Calculated properties

According to r2SCAN+rVV10, monoclinic Ga2O3(100) with a SiC(110) (F-43m) overlayer has a work of separation of 2.19 J/m², a shortest distance across of 1.69 Å and an interface dipole of 1.58 eV.
According to r2SCAN+rVV10, LaGa2(10-12) with an IrO2(110) overlayer has a work of separation of 3.87 J/m², a shortest distance across of 2.06 Å and a contact potential of 3.37 eV.
According to r2SCAN+rVV10, Pnma GdAlO3(110) on Fm-3m K2Se(111) has a work of separation of 0.898 J/m², a shortest distance across of 2.67 Å and an interface dipole of 0.870 eV.
At the r2SCAN+rVV10 level, tetragonal ZrO2(100) with a ScAl3N4(010) [wurtzite (11-20)] overlayer shows a work of separation of 1.81 J/m², a shortest distance across of 1.78 Å and an interface dipole of 0.57 eV.
According to r2SCAN+rVV10, Pm-3m KMgF3(110) on P42/mnm CoF2(100) has a work of separation of 1.27 J/m², a shortest distance across of 1.97 Å and an interface dipole of -0.512 eV.
At the r2SCAN+rVV10 level, TiO2(110) (P42/mnm) with a CdSnP2(101) overlayer shows a work of separation of 0.58 J/m², a shortest distance across of 2.29 Å and an interface dipole of -0.41 eV.
According to r2SCAN+rVV10, SrO(100) with a ScS(100) overlayer (remark: this method failed a lab check: work of separation) has a work of separation of 1.24 J/m².
According to r2SCAN+rVV10, InGaAs2(100) [zincblende (110)] with an InGaP2(100) [zincblende (110)] overlayer has a work of separation of 1.70 J/m², a shortest distance across of 2.38 Å and an interface dipole of 0.115 eV.